Simulation summary

Cs₂Se₃S₂ (Cmc2₁) was studied in DFT (r2SCAN), where its cell volume V (Z = 4) equals 928.2 Å³ and its volume per atom equals 33.15 Å³.
ScAg₄ (I4/m) was studied in DFT (r2SCAN), where its cell volume V equals 177.5 Å³ and its number of formula units Z equals 2.
VNbCN (R3̄m) was studied in DFT (r2SCAN), where its cell volume V (hexagonal axes) equals 239.0 Å³, its number of formula units Z equals 6 and its volume per atom equals 9.959 Å³.
Within HSEsol, SrAlBO₄ (I4̄) is found to have a cell volume V of 172.8 Å³ and a number of atoms in the cell of 14.
Ga₄P₂AsSb (P3m1) was studied in PET-OMat-S (machine-learned potential), where its cell volume V (8 atoms) equals 190.1 Å³ and its volume per atom equals 23.77 Å³.
rock-salt InN (Fm-3m) was studied in MS2, where its cell volume V (8 atoms) equals 99.96 Å³.
Ni₄Ga₃Al (Im3̄m) was studied in DFT (r2SCAN), where its cell volume V equals 189.9 Å³ and its number of formula units Z equals 2.
Within rVV10, Al2Si2TeS (P2/m) is found to have a cell volume V of 299.1 Å³ and a number of formula units Z of 2.